| Compound | Symmetry | Case | Method | Remark | m$_{e}$* [m0] |
|---|---|---|---|---|---|
| C13H12N2O5 | P-1 | - | r2SCAN+rVV10 | - | 6.40 |
| tetragonal WAg$_{2}$Se$_{4}$ | I$\bar{4}$2m | - | r2SCAN+rVV10 | - | 1.60 |
| ScAlTe3 | Imm2 | 1 + 1 superlattice | HSE06 | doubtful | 1.26 |
| NaCrHfS4 | P2/m | - | r2SCAN | - | 0.76 |
| chloraluminite (AlCl₃·6H₂O) | - | - | r2SCAN+rVV10 | - | 0.45 |
| Fr2AcAgCl6 | Fm-3m | - | r2SCAN+rVV10 | - | 0.36 |
| orthorhombic AgLi$_{3}$Ba$_{4}$Sb$_{4}$ | Imm2 | - | TASK | doubtful | 0.31 |
| orthorhombic Tl$_{2}$O$_{2}$ClBr | Pmm2 | - | r2SCAN+D3(BJ) | - | 0.24 |
| tetragonal Ag$_{2}$MgGeO$_{4}$ | I$\bar{4}$ | - | PBEsol | doubtful: the gap is so narrow that the bands may be inverted | 0.24 |
| triclinic Ta$_{4}$InBi$_{3}$O$_{16}$ | P1 | - | r2SCAN | - | 2.10 |
| USiO4 | I41/amd | - | r2SCAN+U | - | 11.00 |
| monoclinic Re$_{3}$Se$_{4}$Br | P2$_{1}$/c | - | r2SCAN | - | 3.00 |